First-principles data

[r2SCAN] CuF6In in R-3, #148: total spin moment per formula unit = 0.00 μB
[vdW-DF-cx] AsInTe3 in R3m, #160: magnetic moment = 0.00 μB/formula unit